Computed values

Formula	Symmetry	Case	experimental value	Method	Formation energy per atom [eV per atom]
Ta2Nb2FePt	Cmmm, no. 65	2/2 superlattice	-	HSE	-0.07
Y2Ag4In3	P-3m1	-	-	GGA-PBEsol	-0.34
YCu6O8	Fm-3m	-	-	r²SCAN	-1.25
Ba2IrNiO6	Fm-3m, no. 225	-	-	GGA-PBEsol	-1.72
MgMnGa2	P4/mmm, no. 123	-	-	r²SCAN	-0.16
barium phosphate	P21/c, no. 14	-	Ba3(PO4)2 (R-3m): formation enthalpy -4174 kJ/mol (298.15 K)	r²SCAN	-3.03
ScAgS2	P-421m, no. 113	-	-	r²SCAN	-1.39
ScVSb	Pnma, no. 62	-	-	r²SCAN	-0.64
Hf3Nb2Ga3	P63/mcm, no. 193	-	-	r²SCAN	-0.54
BiGaO3	R3c, no. 161	-	-	r²SCAN	-1.65
C15H14BrNO	P1, no. 1	-	-	r2SCAN+rVV10	-0.06
brannerite-type MgV2O6	C2/m	-	formation enthalpy -2202 kJ/mol (298 K)	r²SCAN	-2.66